Computed values

In$_2$Ga$_2$BAs$_5$ (space group R3m, No. 160); r²SCAN; volume of the conventional unit cell (hexagonal axes, 30 atoms): 697.2 Å³; volume per atom: 23.24 Å³
Rb$_3$PSe$_4$ (space group Pnma, No. 62); r2SCAN+rVV10; volume of the conventional unit cell: 1049 Å³; number of atoms in the cell: 32; volume per atom: 32.77 Å³
NbTi$_3$Si$_4$ (space group Pmmm, No. 47); PW91; volume of the conventional unit cell (Z = 1): 120.5 Å³
MgCdZn$_2$S$_4$ (space group Cm, No. 8); PET-OMat-S (machine-learned potential); volume of the conventional unit cell: 356.9 Å³; number of formula units Z: 2
low quartz (SiO$_2$); GGA-PBEsol; volume of the conventional unit cell (9 atoms): 116.1 Å³; volume per atom: 12.90 Å³
Zn$_2$GeO$_4$ (space group I$\bar{4}$2d, No. 122); PET-OMAD-S (machine-learned potential); volume of the conventional unit cell (Z = 4): 337.6 Å³
NiMoN$_2$ (space group Amm2, No. 38); r²SCAN; volume of the conventional unit cell: 76.32 Å³; number of atoms in the cell: 8; volume per atom: 9.540 Å³
In$_2$AsSb (space group Cm, No. 8); BEEF-vdW; volume of the conventional unit cell: 539.3 Å³; number of formula units Z: 4
Pb3WO6 (space group P21/c); HSE06+D3; volume of the conventional unit cell (40 atoms): 667.6 Å³
Ag$_3$AuIn$_8$ (space group I4/m, No. 87); GGA-PBEsol; volume of the conventional unit cell: 1045 Å³; number of formula units Z: 4
Hf$_4$GaC$_3$ (space group P6$_3$/mmc, No. 194); GGA-PBEsol; volume of the conventional unit cell: 225.4 Å³; number of formula units Z: 2
periclase (MgO); r²SCAN; volume of the conventional unit cell (8 atoms): 73.82 Å³; volume per atom: 9.227 Å³
Zr$_5$Cu$_2$Al (space group I4/mmm, No. 139); GGA-PBEsol; volume of the conventional unit cell: 295.4 Å³; number of atoms in the cell: 16
C$_3$H$_{20}$N$_4$O$_{10}$ (space group Fmm2, No. 42); rVV10; volume of the conventional unit cell (148 atoms): 1190 Å³
Rh$_2$AgSn (space group Fm$\bar{3}$m, No. 225); r²SCAN; volume of the conventional unit cell: 253.8 Å³; number of atoms in the cell: 16; volume per atom: 15.86 Å³
BaGe2F6 (space group C2/c); r²SCAN; volume of the conventional unit cell: 639.0 Å³; number of formula units Z: 4; volume per atom: 17.75 Å³